DFT results

GGA-PBEsol predicts that Mg2LuSbO6 [R3] has a formation energy of -2.6 eV per atom.
LDA gives AlYI [P3̄m1, #164] (remark: doubtful: it includes the strain energy of another functional's geometry) a formation energy of -1.2 eV per atom.
r²SCAN gives Ce₃As₂N₂ [C2/m, #12] a formation energy of -1.6 eV per atom.
r²SCAN predicts that W₈Sn₅O₂₂ [P6₃/m, #176] has a formation energy of -2.0 eV per atom.
r²SCAN gives MoZrCN [R3m, #160] a formation energy of -0.9 eV per atom.
GGA-PBEsol predicts that Ta2Ni5Pd5 [Pmmm] has a formation energy of -0.3 eV per atom.
r²SCAN predicts that Zr₄CSb₂P [P3̄m1, #164] has a formation energy of -1.0 eV per atom.
r2SCAN+U predicts that NiKFr₂F₆ [I4/mmm, #139] has a formation energy of -2.6 eV per atom.
GAM gives Ca₂Cs₂PAs [P4mm, #99] (remark: doubtful: it includes the strain energy of another functional's geometry) a formation energy of -0.5 eV per atom.
r²SCAN predicts that PbNaP₃O₉ [P1̄, #2] has a formation energy of -2.3 eV per atom.
r2SCAN+rVV10 gives PaPdRbTe₃ [Cmcm, #63] a formation energy of -1.1 eV per atom.
r2SCAN+rVV10 predicts that La₅AsTe₄ [I4/mmm, #139] has a formation energy of -1.8 eV per atom.
r²SCAN predicts that AuPtAgO₂ [Cmc2₁, #36] has a formation energy of -0.4 eV per atom.
r²SCAN predicts that Zn₃LaAs₃ [R3̄, #148] has a formation energy of -0.7 eV per atom.
r2SCAN+rVV10 gives AgPI₃ [P1̄, #2] a formation energy of -0.1 eV per atom.
LDA predicts that Zr₂ScAg [Pmm2, #25] has a formation energy of -0.1 eV per atom.
LDA gives HgAu₂GeTe₄ [I4̄2m, #121] a formation energy of 0.0 eV per atom.
GGA-PBEsol predicts that AlGa3P2As2 [R3m] has a formation energy of -0.4 eV per atom.
r²SCAN gives IrNiMoSi₂ [Pnma, #62] a formation energy of -0.3 eV per atom.
r²SCAN predicts that RuSc₂Y [Cmcm, #63] has a formation energy of -0.3 eV per atom.
GGA-PBEsol predicts that TaTiV5Pd [Immm] has a formation energy of 0.0 eV per atom.
r2SCANh predicts that HgZn5Si6As12 [I-4] has a formation energy of -0.3 eV per atom.
TM predicts that PbK₂SeTe [P2₁/m, #11] has a formation energy of -0.8 eV per atom.
r²SCAN gives AlZn₂Au₄Ca [R3̄m, #166] a formation energy of -0.4 eV per atom.
r²SCAN predicts that GaCaLiN₂ [P2₁/c, #14] has a formation energy of -0.9 eV per atom.
r2SCAN+rVV10 gives LiBrCl₄ [P1̄, #2] a formation energy of -0.8 eV per atom.
r²SCAN predicts that Pt₂Mg [I4₁/amd, #141] has a formation energy of -0.7 eV per atom.
r2SCAN+rVV10 gives SnCu₂PbCaTe₄ [F222, #22] a formation energy of -0.6 eV per atom.
r²SCAN gives CrCo2InC [P4/mmm] a formation energy of 0.1 eV per atom.
r2SCAN+rVV10 predicts that ZrRh₂S₅ [C2/c, #15] has a formation energy of -0.9 eV per atom.
r²SCAN predicts that Ga₆Mn₂P [Pmm2, #25] has a formation energy of -0.1 eV per atom.
r²SCAN predicts that NbVNi14 [P4/mmm] has a formation energy of -0.1 eV per atom.